Calculated properties

Within r2SCAN, Ni3Ge2Sb [Cmcm] is found to have a volume of the unit cell of 356.9 Å³ and a number of formula units Z of 4. Within optB86b-vdW, SrCaSn2Te4 [P2/m] is found to have a volume of the unit cell of 269.5 Å³, a number of atoms in the cell of 8 and a volume per atom of 33.69 Å³. orthorhombic CaAgO2 [No. 67] was studied in r2SCAN, where its volume of the unit cell (16 atoms) equals 212.2 Å³. tetragonal Rb2UO4 [No. 139] was studied in r2SCAN, where its volume of the unit cell (Z = 2) equals 265.3 Å³. hexagonal YAlB4 [No. 191] was studied in r2SCAN, where its volume of the unit cell equals 60.60 Å³ and its number of atoms in the cell equals 6. orthorhombic ScLiSTe [No. 25] was studied in r2SCAN, where its volume of the unit cell (4 atoms) equals 90.59 Å³. cubic Sc3TlO [No. 221] was studied in r2SCAN, where its volume of the unit cell equals 87.72 Å³ and its number of atoms in the cell equals 5. TiVN [P3m1] was studied in r2SCAN, where its volume of the unit cell (3 atoms) equals 33.81 Å³. Within PBE+D3(BJ), monoclinic ZnNTe3 [No. 12] is found to have a volume of the unit cell (20 atoms) of 470.3 Å³. AlNiP [P4/nmm] was studied in PBEsol, where its volume of the unit cell equals 77.81 Å³ and its number of atoms in the cell equals 6. Within r2SCAN, tetragonal Rb2PaUO6 [No. 123] is found to have a volume of the unit cell of 165.4 Å³, a number of atoms in the cell of 10 and a volume per atom of 16.54 Å³. Within PET-OMat-S (machine-learned potential), TiFeNiAl [F-43m] is found to have a volume of the unit cell (Z = 4) of 200.3 Å³. Within r²SCAN+rVV10, tetragonal Tl2ZnSiTe4 [No. 121] is found to have a volume of the unit cell (Z = 2) of 483.7 Å³. In5N2PAs2 [Imm2] was studied in r2SCAN, where its volume of the unit cell (20 atoms) equals 439.0 Å³. Within PBE, rhombohedral AuAsO2 [No. 166] is found to have a volume of the unit cell (hexagonal axes, 12 atoms) of 178.9 Å³ and a volume per atom of 14.91 Å³. Within vdW-DF, cubic ZrOsIrAl [No. 216] is found to have a volume of the unit cell (16 atoms) of 262.5 Å³.